Computed values

GaPd4Ca2Si3 in P-4m2 | r²SCAN | E above hull: 30 meV/atom | cohesion energy: 4.52 eV atom⁻¹ | total DOS at the Fermi energy: 0.46 per eV per atom | bare electronic specific heat coefficient γ: 10.8 mJ/(mol K²) | density ρ: 6.18 g/cm^3
Tl2Cu3RhF12 in C2/m | r²SCAN | E above hull: 20 meV/atom | cohesion energy: 3.64 eV atom⁻¹ | total DOS at the Fermi energy: 0.19 per eV per atom | bare electronic specific heat coefficient γ: 7.9 mJ/(mol K²) | density ρ: 5.63 g/cm^3 | formation energy per atom including spin-orbit coupling: -1.847 eV atom⁻¹
Au3Dy3Sb4 in I-43d | r²SCAN | phonon entropy at 50 K: 79 J/(mol K) | phonon entropy at 100 K: 199 J/(mol K) | phonon entropy at 200 K: 354 J/(mol K) | phonon entropy at 298 K: 450 J/(mol K) | phonon entropy at 600 K: 623 J/(mol K) | phonon entropy at 1000 K: 750 J/(mol K)
MgRb3F6 in I4/m | r²SCAN | E above hull: 99 meV/atom | cohesion energy: 3.79 eV atom⁻¹ | total DOS at the Fermi energy: 1.21 per eV per atom | bare electronic specific heat coefficient γ: 28.5 mJ/(mol K²) | density ρ: 3.55 g/cm^3